Simulation summary

C9H8Cl3NO2 (P-1) by HSE06 → calculated E_gap 4.0 eV